DFT results

DFT-HSE06 predicts that RhSi2 (I4/mcm) has a cell volume (Z = 4) of 165.9 Å³.

DFT-r2SCAN predicts that Co2ZnSi (P4/mmm) has a unit cell volume of 43.60 Å³ and a number of formula units Z of 1.

DFT-PBEsol gives tetragonal PoGa<sub>2</sub>S<sub>4</sub> (I4/m) a cell volume of 329.1 Å³, a number of formula units Z of 2 and a volume per atom of 23.51 Å³.

r2SCAN+D4 predicts that CdY<sub>2</sub>S<sub>4</sub> thiospinel has a volume of the unit cell of 1411 Å³ and a number of formula units Z of 8.

DFT-PBEsol predicts that tetragonal MnAuSb (I-4m2) has a unit cell volume (Z = 2) of 126.8 Å³.

DFT-r2SCAN predicts that hexagonal Ga<sub>2</sub>NiLu<sub>3</sub>Ge<sub>3</sub> (P-62m) has a cell volume V (Z = 1) of 165.2 Å³ and a volume per atom of 18.36 Å³.

DFT-r2SCAN predicts that Sr2Pd3Sb2As (Immm) has a unit cell volume of 757.1 Å³ and a number of atoms in the cell of 32.

DFT-r2SCAN predicts that monoclinic WTiO<sub>4</sub> (P2<sub>1</sub>/c) has a unit cell volume of 131.0 Å³, a number of formula units Z of 2 and a volume per atom of 10.92 Å³.

DFT-r2SCAN predicts that trigonal Hf<sub>2</sub>CsN<sub>3</sub> (P-3m1) has a cell volume (Z = 1) of 91.19 Å³ and a volume per atom of 15.20 Å³.

r2SCAN+rVV10 predicts that orthorhombic GeTe (Ibam) has a unit cell volume of 574.3 Å³ and a number of atoms in the cell of 16.

MACE-MPA-0+D3(BJ) (machine-learned potential) predicts that triclinic Cu<sub>2</sub>Ba<sub>2</sub>O<sub>3</sub> (P-1) has a unit cell volume of 148.1 Å³ and a number of formula units Z of 1.

AM05 gives C15 Zn<sub>2</sub>Hf a unit cell volume of 377.3 Å³, a number of atoms in the cell of 24 and a volume per atom of 15.72 Å³.

DFT-HSE06 predicts that alpha-PbO2-type GeO<sub>2</sub> has a cell volume V of 109.1 Å³ and a number of atoms in the cell of 12.

PET-OMat-S (machine-learned potential) predicts that trigonal SnSiGe<sub>2</sub> (P3m1) has a volume of the unit cell of 103.2 Å³, a number of formula units Z of 1 and a volume per atom of 25.79 Å³.

DFT-r2SCAN predicts that fluorite-type In<sub>2</sub>Au has a unit cell volume of 284.2 Å³ and a number of formula units Z of 4.

DFT-r2SCAN gives monoclinic In<sub>5</sub>ScLa<sub>6</sub> (P2/m) a unit cell volume (12 atoms) of 366.7 Å³.

DFT-r2SCAN gives LiMn2Se2S (Cc) a volume of the conventional unit cell of 554.9 Å³ and a number of atoms in the cell of 24.

r2SCAN+U gives LiAlV4O6 (P2/m) a unit cell volume (12 atoms) of 111.5 Å³.

PET-OMat-S (machine-learned potential) gives B2NP (P3m1) a cell volume (4 atoms) of 35.23 Å³ and a volume per atom of 8.806 Å³.

DFT-PBE gives tetragonal FeTi<sub>10</sub>Sb<sub>5</sub> (I422) a unit cell volume of 577.0 Å³ and a number of atoms in the cell of 32.

PET-MAD-S 1.6 (machine-learned potential) gives VInO<sub>4</sub>-III a conventional cell volume of 326.3 Å³, a number of formula units Z of 4 and a volume per atom of 13.60 Å³.

PET-OMat-S (machine-learned potential) predicts that orthorhombic Zr<sub>2</sub>Sr<sub>2</sub>Se<sub>3</sub>Te<sub>3</sub> (Amm2) has a cell volume of 642.5 Å³, a number of atoms in the cell of 20 and a volume per atom of 32.12 Å³.

DFT-PBEsol gives Ti (Im-3m) a unit cell volume of 32.97 Å³ and a number of atoms in the cell of 2.

SevenNet-l3i5 (machine-learned potential) gives trigonal Pd<sub>2</sub>CoFe (P3m1) a volume of the unit cell (4 atoms) of 54.72 Å³.

DFT-PBEsol gives orthorhombic AgF<sub>2</sub> (Pbcn) a conventional cell volume of 338.9 Å³ and a number of formula units Z of 8.

DFT-PBE predicts that zinc-blende GaSb (F-43m) has a unit cell volume (Z = 4) of 240.4 Å³.

DFT-r2SCAN predicts that Zr3GeO8 (Pmmm) has a volume of the conventional unit cell (12 atoms) of 145.1 Å³ and a volume per atom of 12.09 Å³.

DFT-r2SCAN gives tetragonal Pt<sub>8</sub>Nb (I4/mmm) a cell volume of 278.3 Å³, a number of formula units Z of 2 and a volume per atom of 15.46 Å³.

DFT-r2SCAN predicts that monoclinic Al<sub>7</sub>Ni<sub>2</sub>Nb<sub>2</sub>Ta (Cm) has a unit cell volume of 359.6 Å³, a number of formula units Z of 2 and a volume per atom of 14.98 Å³.

DFT-PBE predicts that hexagonal Zn<sub>4</sub>CuFe (P6/mmm) has a cell volume V (6 atoms) of 81.39 Å³.

DFT-PBEsol predicts that cubic Sb<sub>2</sub>Ti<sub>2</sub>O<sub>7</sub> (Fd-3m) has a volume of the unit cell (Z = 8) of 1047 Å³.

DFT (LDA) gives Cu (Fm-3m) a volume of the unit cell (4 atoms) of 43.65 Å³.